According to r2SCAN, CuCaKF6 (Imma) has an electron density of states mass of 12 m_e, an effective density of conduction states at 300 K of 1e+21 per cm³, a distance to the next conduction band of its spin of 0.63 eV, a hole mass of 4.9 m_e, a hole density of states mass of 9.9 m_e and an effective density of valence states at 300 K of 7.8e+20 per cm³.
According to r2SCAN, TaNpNaO6 (P-31c) has an electron density of states mass of 16 m_e, an effective density of conduction states at 300 K of 1.6e+21 per cm³, a distance to the next conduction band of its spin of 0.00 eV, a distance to the conduction bottom of the other spin of 0.10 eV, a hole density of states mass of 25 m_e and an effective density of valence states at 300 K of 3.1e+21 per cm³.
According to r²SCAN+rVV10, MoWTe2Se2 (P-6m2) has an electron density of states mass of 1.5 m_e, an effective density of conduction states at 300 K of 4.8e+19 per cm³, a distance to the next conduction band of 0.67 eV, a hole mass of 1.3 m_e, a hole density of states mass of 2.5 m_e and an effective density of valence states at 300 K of 9.8e+19 per cm³.
At the r²SCAN+rVV10 level, C14H9ClN4O2 (P21) shows an electron density of states mass of 12 m_e, an effective density of conduction states at 300 K of 1e+21 per cm³, a distance to the next conduction band of 0.00 eV, a hole mass of 4.0 m_e, a hole density of states mass of 4.1 m_e and an effective density of valence states at 300 K of 2.1e+20 per cm³.
According to r²SCAN+rVV10, C14H15NO2 (Aea2) has an electron density of states mass of 2.6 m_e, an effective density of conduction states at 300 K of 1e+20 per cm³, a distance to the next conduction band of 0.49 eV, a hole density of states mass of 22 m_e, an effective density of valence states at 300 K of 2.5e+21 per cm³ and a distance to the next valence band of 0.00 eV.
At the r2SCAN level, Ni3Sr8N8 (C2/m) shows an electron density of states mass of 8.6 m_e, an effective density of conduction states at 300 K of 6.3e+20 per cm³, a distance to the next conduction band of its spin of 0.00 eV, a hole mass of 2.1 m_e, a hole density of states mass of 4.4 m_e and an effective density of valence states at 300 K of 2.3e+20 per cm³.
At the r2SCAN level, Ca2Cu2HfS5 (C2/m) shows an electron density of states mass of 0.67 m_e, an effective density of conduction states at 300 K of 1.4e+19 per cm³, a distance to the next conduction band of 1.66 eV, a hole mass of 0.91 m_e, a hole density of states mass of 1.1 m_e and an effective density of valence states at 300 K of 3e+19 per cm³.
According to r²SCAN+rVV10, LaPb2NaCl8 (P2/m) has an electron density of states mass of 2.7 m_e, an effective density of conduction states at 300 K of 1.1e+20 per cm³, a distance to the next conduction band of 0.07 eV, a hole mass of 1.9 m_e, a hole density of states mass of 2.4 m_e and an effective density of valence states at 300 K of 9.3e+19 per cm³.
At the r2SCAN level, AmTeO5 (P-1) shows an electron density of states mass of 15 m_e, an effective density of conduction states at 300 K of 1.4e+21 per cm³, a distance to the next conduction band of its spin of 0.07 eV, a hole mass of 7.6 m_e, a hole density of states mass of 9.0 m_e and an effective density of valence states at 300 K of 6.8e+20 per cm³.
At the r2SCAN level, CsTl2YF6 (R-3) shows an electron density of states mass of 1.3 m_e, an effective density of conduction states at 300 K of 3.9e+19 per cm³, a distance to the next conduction band of 0.84 eV, a hole mass of 5.5 m_e, a hole density of states mass of 6.6 m_e and an effective density of valence states at 300 K of 4.3e+20 per cm³.
At the r²SCAN+rVV10 level, C3H10HgI3N (P21/c) shows an electron density of states mass of 0.62 m_e, an effective density of conduction states at 300 K of 1.2e+19 per cm³, a distance to the next conduction band of 0.07 eV, a hole mass of 5.2 m_e, a hole density of states mass of 6.6 m_e and an effective density of valence states at 300 K of 4.3e+20 per cm³.
According to r²SCAN+rVV10, Mo2WTe4Se2 (P-6m2) has an electron density of states mass of 1.1 m_e, an effective density of conduction states at 300 K of 3e+19 per cm³, a distance to the next conduction band of 0.68 eV, a hole mass of 1.3 m_e, a hole density of states mass of 2.6 m_e and an effective density of valence states at 300 K of 1.1e+20 per cm³.
According to r2SCAN, Ba4PuN5 (I4) has an electron density of states mass of 14 m_e, an effective density of conduction states at 300 K of 1.3e+21 per cm³, a distance to the next conduction band of its spin of 0.12 eV, a hole mass of 1.1 m_e, a hole density of states mass of 3.3 m_e and an effective density of valence states at 300 K of 1.5e+20 per cm³.
According to r2SCAN, Sc2Sr3O5Cl2 (I4/mmm) has an electron density of states mass of 1.5 m_e, an effective density of conduction states at 300 K of 4.6e+19 per cm³, a distance to the next conduction band of 0.11 eV, a hole mass of 1.8 m_e, a hole density of states mass of 3.5 m_e and an effective density of valence states at 300 K of 1.7e+20 per cm³.
According to r²SCAN+rVV10, NpBaCs2Se4 (P2/m) has an electron density of states mass of 6.2 m_e, an effective density of conduction states at 300 K of 3.8e+20 per cm³, a distance to the next conduction band of its spin of 0.00 eV, a distance to the conduction bottom of the other spin of 1.06 eV, a hole mass of 1.4 m_e and a hole density of states mass of 0.95 m_e.
At the r²SCAN+rVV10 level, vacancy-ordered double perovskite Cs2PtBr6 (Fm-3m) shows an electron density of states mass of 1.1 m_e, an effective density of conduction states at 300 K of 3.1e+19 per cm³, a distance to the next conduction band of 0.90 eV, a hole mass of 1.7 m_e, a hole density of states mass of 6.3 m_e and an effective density of valence states at 300 K of 4e+20 per cm³.
At the r²SCAN+U level, ZnTiMo(PO4)3 (R3c) shows an electron density of states mass of 25 m_e, an effective density of conduction states at 300 K of 3.2e+21 per cm³, a distance to the next conduction band of its spin of 0.03 eV, a hole density of states mass of 30 m_e, an effective density of valence states at 300 K of 4.1e+21 per cm³ and a distance to the next valence band of its spin of 0.00 eV.
According to r2SCAN, Cs3NaRe6(CN)6Se8 (Pmn21) has an electron density of states mass of 3.6 m_e, an effective density of conduction states at 300 K of 1.7e+20 per cm³, a distance to the next conduction band of 0.00 eV, a hole mass of 12 m_e, a hole density of states mass of 9.2 m_e and an effective density of valence states at 300 K of 7e+20 per cm³.
According to r2SCAN, V4SiTe4S4 (F-43m) has an electron density of states mass of 1.3 m_e, an effective density of conduction states at 300 K of 3.6e+19 per cm³, a distance to the next conduction band of its spin of 0.16 eV, a hole mass of 3.3 m_e, a hole density of states mass of 3.7 m_e and an effective density of valence states at 300 K of 1.8e+20 per cm³.
According to r2SCAN, LaBaSi4N7 (P63mc) has an electron density of states mass of 0.45 m_e, an effective density of conduction states at 300 K of 7.6e+18 per cm³, a distance to the next conduction band of 0.53 eV, a hole mass of 2.1 m_e, a hole density of states mass of 5.0 m_e and an effective density of valence states at 300 K of 2.8e+20 per cm³.
According to r2SCAN, LaBSe3 (P21/c) has an electron density of states mass of 4.6 m_e, an effective density of conduction states at 300 K of 2.5e+20 per cm³, a distance to the next conduction band of 0.00 eV, a hole mass of 0.66 m_e, a hole density of states mass of 0.75 m_e and an effective density of valence states at 300 K of 1.6e+19 per cm³.
According to r²SCAN+U, MnZnNa4O6 (C2) has an electron density of states mass of 5.5 m_e, an effective density of conduction states at 300 K of 3.2e+20 per cm³, a distance to the next conduction band of its spin of 0.09 eV, a distance to the conduction bottom of the other spin of 2.53 eV, a hole mass of 2.9 m_e and a hole density of states mass of 3.5 m_e.
At the r2SCAN level, RuFeTiGe (F-43m) shows an electron density of states mass of 8.2 m_e, an effective density of conduction states at 300 K of 5.9e+20 per cm³, a distance to the next conduction band of 0.00 eV, a hole mass of 0.31 m_e, a hole density of states mass of 0.66 m_e and an effective density of valence states at 300 K of 1.3e+19 per cm³.
At the r2SCAN level, BaSrBiSbO6 (P-1) shows an electron density of states mass of 0.42 m_e, an effective density of conduction states at 300 K of 6.8e+18 per cm³, a distance to the next conduction band of 0.10 eV, a hole mass of 0.92 m_e, a hole density of states mass of 1.3 m_e and an effective density of valence states at 300 K of 3.6e+19 per cm³.
At the r2SCAN level, CeCs3F7 (Cm) shows an electron density of states mass of 43 m_e, an effective density of conduction states at 300 K of 7e+21 per cm³, a distance to the next conduction band of 0.11 eV, a hole mass of 45 m_e, a hole density of states mass of 28 m_e and an effective density of valence states at 300 K of 3.8e+21 per cm³.
According to r²SCAN+rVV10, Na2SrOsCl8 (P2/m) has an electron density of states mass of 14 m_e, an effective density of conduction states at 300 K of 1.3e+21 per cm³, a distance to the next conduction band of its spin of 0.01 eV, a hole mass of 38 m_e, a hole density of states mass of 13 m_e and an effective density of valence states at 300 K of 1.2e+21 per cm³.
According to r²SCAN+rVV10, ScYSe3 (R3) has an electron density of states mass of 5.7 m_e, an effective density of conduction states at 300 K of 3.4e+20 per cm³, a distance to the next conduction band of 0.36 eV, a hole mass of 0.65 m_e, a hole density of states mass of 0.89 m_e and an effective density of valence states at 300 K of 2.1e+19 per cm³.
According to r²SCAN+U, SrNiTiP3O12 (R3) has an electron density of states mass of 8.0 m_e, an effective density of conduction states at 300 K of 5.7e+20 per cm³, a distance to the next conduction band of its spin of 0.00 eV, a distance to the conduction bottom of the other spin of 2.26 eV, a hole mass of 3.0 m_e and a hole density of states mass of 6.4 m_e.
According to r2SCAN, Cu2CoSiS4 (I-42m) has an electron density of states mass of 4.2 m_e, an effective density of conduction states at 300 K of 2.2e+20 per cm³, a distance to the next conduction band of its spin of 0.06 eV, a hole mass of 1.1 m_e, a hole density of states mass of 2.7 m_e and an effective density of valence states at 300 K of 1.1e+20 per cm³.
According to r2SCAN, AgBaF4 (I4/mcm) has an electron density of states mass of 18 m_e, an effective density of conduction states at 300 K of 1.9e+21 per cm³, a distance to the next conduction band of its spin of 0.00 eV, a hole mass of 24 m_e, a hole density of states mass of 18 m_e and an effective density of valence states at 300 K of 2e+21 per cm³.
At the r²SCAN+rVV10 level, C2H3ClOS (Pnma) shows an electron density of states mass of 11 m_e, an effective density of conduction states at 300 K of 9.4e+20 per cm³, a distance to the next conduction band of 0.00 eV, a hole mass of 3.1 m_e, a hole density of states mass of 5.9 m_e and an effective density of valence states at 300 K of 3.6e+20 per cm³.
At the r2SCAN level, KCe2PaO8 (P2/m) shows an electron density of states mass of 18 m_e, an effective density of conduction states at 300 K of 1.9e+21 per cm³, a distance to the next conduction band of 0.00 eV, a hole mass of 9.4 m_e, a hole density of states mass of 7.2 m_e and an effective density of valence states at 300 K of 4.8e+20 per cm³.